Simulation summary

crystal; space group; method; remark; result
BaSeS; Cccm, no. 66; r²SCAN+rVV10 shifted to the HSE06 gap; -; "ε_inf 8.42; long-wavelength refractive-index anisotropy 1.717; birefringence (λ = 589 nm) 5.140; lowest photon energy with direct absorption coefficient α_dir ≥ 1 μm⁻¹ 2.05 eV; calculated absorption onset relative to the band gap 0.49 eV; lowest photon energy with direct absorption coefficient α_dir ≥ 10 μm⁻¹ 2.09 eV"
Cr2SeS3; P3m1; hybrid DFT (HSE06); -; "ε_inf 21.2; refr. index 4.60; birefringence 2.820; below-bandgap Fresnel reflectance 0.414; electronic polarizability 22.2 Å³ per formula unit"
BaTeS3; Pnma, no. 62; r²SCAN and r²SCAN+rVV10; -; "ε_inf 5.93; ionic dielectric constant 7.27; refr. index 2.44; birefringence 0.075; below-bandgap Fresnel reflectance 0.175; electronic polarizability 20.9 Å³ per formula unit"
Sr2OTe; P4/nmm, no. 129; hybrid DFT (HSE06); -; "ε_inf 4.69; refr. index 2.17; birefringence 0.085; below-bandgap Fresnel reflectance 0.136; electronic polarizability 14.1 Å³ per formula unit"
natisite-type Na2TiGeO5; -; hybrid DFT (HSE06); -; "ε_inf 3.00; refr. index 1.73; birefringence 0.124; below-bandgap Fresnel reflectance 0.072; electronic polarizability 10.8 Å³ per formula unit"
CrOBr; Pmmn; r²SCAN+U+rVV10 and HSE06; -; "ε_inf 4.53; ionic dielectric constant 2.56; refr. index 2.13; birefringence 0.305; below-bandgap Fresnel reflectance 0.130; electronic polarizability 6.74 Å³ per formula unit"
RbLaS2; R-3m, no. 166; hybrid DFT (HSE06); -; "ε_inf 4.22; refr. index 2.05; birefringence 0.211; below-bandgap Fresnel reflectance 0.119; electronic polarizability 15.0 Å³ per formula unit"
CaMo2O4; Fd-3m, no. 227; HSE06, on the structure from r²SCAN+U; -; ε_inf 4.43
BaPd2S4; P21/m, no. 11; hybrid DFT (HSE06); -; "ε_inf 7.67; refr. index 2.77; birefringence 0.322; below-bandgap Fresnel reflectance 0.220; electronic polarizability 25.9 Å³ per formula unit"
Ag2SiAs2; I-42d, no. 122; DFT (r2SCAN); has imaginary modes; "ε_inf 14.0; refr. index 3.74; birefringence 0.115; below-bandgap Fresnel reflectance 0.334; electronic polarizability 20.0 Å³ per formula unit; highest LO frequency of the IR-active modes 424 cm^-1"
SrSiN2; P21/c, no. 14; DFT (r2SCAN); -; "ε_inf 4.43; ionic dielectric constant 10.1; refr. index 2.10; birefringence 0.050; below-bandgap Fresnel reflectance 0.127; electronic polarizability 7.01 Å³ per formula unit"
GeSi7O16; P3121; DFT (r2SCAN); -; "ε_inf 2.44; ionic dielectric constant 2.20; refr. index 1.56; birefringence 0.009; below-bandgap Fresnel reflectance 0.048; electronic polarizability 23.7 Å³ per formula unit"